Computed values

r2SCAN+rVV10 predicts that Y₂MnS₄ [Cmc2₁] has a unit cell volume (28 atoms) of 596.1 Å³ and a volume per atom of 21.29 Å³.
rMS-RPBEl predicts that ScInZr2B4 [Cmmm] has a volume of the unit cell (Z = 2) of 238.5 Å³.
PET-OMat-S (machine-learned potential) predicts that thallium indium disulfide-II [R3̄m] has a volume of the conventional unit cell (hexagonal axes, 12 atoms) of 298.5 Å³ and a volume per atom of 24.87 Å³.
r2SCAN meta-GGA gives ZnAl₄ON₄ [P6₃mc] a volume of the conventional unit cell (20 atoms) of 212.4 Å³.